Computed values

Q: What does r²SCAN+U give for Cu2Be4SiO8 (P42/mcm)?
A: The unit cell volume (30 atoms) is 257.7 Å³ and the volume per atom is 8.590 Å³.

Task: estimate the r2SCAN result for CuAlS2 (P-4m2).
Answer: cell volume V (4 atoms) 73.26 Å³ and volume per atom 18.32 Å³

Q: What does r2SCAN give for Mg₂Ir (No. 139)?
A: The volume of the unit cell (6 atoms) is 99.06 Å³.

Q: What does PBEsol give for NaInClI (No. 123)?
A: The unit-cell volume (Z = 1) is 131.8 Å³.

Task: estimate the LC-ωPBE result for Ca₂BiIO₆ (No. 146).
Answer: volume of the unit cell (hexagonal axes) 479.4 Å³, number of atoms in the cell 30 and volume per atom 15.98 Å³

Task: estimate the PBEsol result for Sr₂ScAg₄Ge₃ (No. 115).
Answer: cell volume 216.3 Å³ and number of atoms in the cell 10

Task: estimate the SevenNet-0 (machine-learned potential) result for SnCO₂Cl (No. 12).
Answer: unit cell volume (20 atoms) 390.4 Å³ and volume per atom 19.52 Å³

Task: estimate the r²SCAN+D4 result for Sr₆AlGaO₂ (No. 225).
Answer: volume of the conventional unit cell (40 atoms) 1080 Å³

Q: What does rVV10 give for SnGe₂Br₆ (No. 12)?
A: The volume of the unit cell is 569.4 Å³ and the number of atoms in the cell is 18.

Q: What does PBEsol give for In3B3AlAs7 (R3m)?
A: The cell volume V (hexagonal axes) is 874.5 Å³ and the number of formula units Z is 3.

Task: estimate the BLYP result for TlSe-type TlS.
Answer: volume of the conventional unit cell 500.1 Å³, number of formula units Z 8 and volume per atom 31.26 Å³

Task: estimate the rMS-RPBEl result for Ti₇GaN₂ (No. 225).
Answer: cell volume V 570.1 Å³ and number of formula units Z 4